Crystal	Space group	Theory	Result
Ca7SiN6	Pbcn	a photodiode's simulation (drift-diffusion, with HSE06's gap and AMSET on r2SCAN's bands)	photodiode bandwidth 3.41 GHz; bandwidth-efficiency product 3.41 GHz; saturation current density 378.1 A/cm²; quantum efficiency at 355 nm 100 %
VCo6Zn5	Cmmm	r2SCAN meta-GGA	resistivity times mean free path along worst axis 35.2 ×10⁻¹⁶ Ω m²
BaPdZnIn	R3m	DFT (PBEsol)	volume 26 Å³ per atom
Y2Co2GeSiC	Cm	r2SCAN meta-GGA	elastic constant (C46) 6.9 GPa
ScHf2Zn	I4/mmm	r2SCAN meta-GGA	net spin moment (with spin-orbit coupling) 0.20 μB per formula unit
La4CoCu3	P4/mmm	r2SCAN+SOC	orbital moments (spins along c, Co) 0.062 μB; orbital moments (spins along a, Co) 0.062 μB
alpha-Tb2S3	-	r2SCAN meta-GGA	volume 22 Å³ per atom
A15 Mo3Ga	-	r2SCAN meta-GGA	colour CIELAB (L*) 81; colour CIELAB (a*) -1; colour CIELAB (b*) 1; colour CIELAB (C*) 2